{"compound": "MnFe₃Pd₃Ni", "space_group": "No. 25", "method": "vdW-DF-cx", "remark": "another spin order may be lower", "net moment per formula unit [μB]": 14.05}
{"compound": "In2V2O7", "space_group": "Fd-3m", "method": "hybrid DFT (HSE06)", "total spin moment [μB/formula unit]": 2.00}